{"formula": "Na3AlCr2Se6", "sg": "C2/m", "xc": "r²SCAN", "effective electron mass at 14° to the a direction [m_e]": 1.1, "effective electron mass in the b direction [m_e]": 1.1, "electron effective mass at 14° from c* [m_e]": 1.6}
{"formula": "tetragonal F1 In1 O3 Sr2", "sg": "#129", "xc": "r²SCAN", "electron effective mass m* [m_e]": 0.38}